Simulation summary

[HSE06] rhombohedral GaIn3P3Sb [R3m], on the lattice of In3GaAs3Sb: calculated bandgap = 0.25 eV
[MACE-MPA-0 (machine-learned potential)] orthorhombic Cu2GeS3 [Imm2], -1.5% uniaxial strain along [010]: lowest optical-branch frequency at the BZ center (negative for an imaginary mode) = 70.30 cm-1
[r2SCAN] cubic Cr4CuAgSe8 [F-43m], at 600 K: frequency at which the normalised accumulated lattice thermal conductivity reaches 50% = 34 cm-1, frequency at which the normalised accumulated lattice thermal conductivity reaches 90% = 105 cm-1
[PBEsol] rhombohedral TmNaS2 (11-20) surface [R-3m], 3.9 Å film: near-Fermi-level density of states (DOS, window half-width ≈ 0.2 eV) = 1.718 states/eV per atom, spin polarisation in the vicinity of the Fermi level = -99.67 %, max. atomic spin moment ms = 1.679 μ_B